Simulation summary

* Al6AuSr (#123): DFT (r2SCAN) permittivity at 633 nm (ε1) 8.3, permittivity at 633 nm (ε2) 22